compound  space group  method  result
Ta7V  R-3m  optB88-vdW  volume of the conventional unit cell (hexagonal axes) 422.8 Å³; number of formula units Z 3
Ba2Mg2SeS3  Pmm2  HSE06 hybrid DFT  conventional cell volume 209.1 Å³; number of formula units Z 1; volume per atom 26.14 Å³